With r2SCAN, we obtain for ZnSnTeO₆ in P3̄1c, no. 163 a K/G of 2.50, a vl of 5.77 km/s, a vt of 2.95 km/s, a mean sound velocity vm of 3.30 km/s, a Debye temp. of 433 K and a minimum lattice contribution to the thermal conductivity of 1.3 W/(m K).
Calculations on Sn₃Sb in P4/mmm, no. 123 with r2SCAN+rVV10 (remark: metallic, and in good metals electrons carry most of the heat) yield a K/G of 2.47, a vl of 3.58 km/s, a vt of 1.83 km/s, a mean sound velocity vm of 2.05 km/s, a Debye temp. of 201 K and a minimum lattice contribution to the thermal conductivity of 0.43 W/(m K).
With r2SCAN, we obtain for Ca₃RhSn in Fmmm, no. 69 (remark: metallic, and in good metals electrons carry most of the heat) a K/G of 2.20, a vl of 4.08 km/s, a vt of 2.17 km/s, a mean sound velocity vm of 2.43 km/s, a Debye temp. of 242 K and a minimum lattice contribution to the thermal conductivity of 0.53 W/(m K).
Calculations on Ta2Co2Au in P4/mbm with r2SCAN (remark: metallic, and in good metals electrons carry most of the heat) yield a K/G of 2.08, a vl of 4.77 km/s, a vt of 2.58 km/s, a mean sound velocity vm of 2.88 km/s, a Debye temp. of 351 K and a minimum lattice contribution to the thermal conductivity of 0.92 W/(m K).
Calculations on La₃P₂Se in Immm, no. 71 with r2SCAN+rVV10 (remark: metallic, and in good metals electrons carry most of the heat) yield a K/G of 1.69, a vl of 5.02 km/s, a vt of 2.88 km/s, a mean sound velocity vm of 3.20 km/s, a Debye temp. of 315 K and a minimum lattice contribution to the thermal conductivity of 0.65 W/(m K).
Calculations on Cu₂HgSnTe₃S in Cm, no. 8 with r2SCAN+rVV10 yield a K/G of 2.70, a vl of 3.58 km/s, a vt of 1.78 km/s, a mean sound velocity vm of 2.00 km/s, a Debye temp. of 198 K and a minimum lattice contribution to the thermal conductivity of 0.44 W/(m K).
With r2SCAN+U, we obtain for Mn₂VO₅ in C2/c, no. 15 a K/G of 2.05, a vl of 6.77 km/s, a vt of 3.68 km/s, a mean sound velocity vm of 4.11 km/s, a Debye temp. of 530 K and a minimum lattice contribution to the thermal conductivity of 1.5 W/(m K).
With r2SCAN, we obtain for Pd2InSi in Pmmn (remark: metallic, and in good metals electrons carry most of the heat) a K/G of 3.14, a vl of 4.47 km/s, a vt of 2.11 km/s, a mean sound velocity vm of 2.38 km/s, a Debye temp. of 273 K and a minimum lattice contribution to the thermal conductivity of 0.72 W/(m K).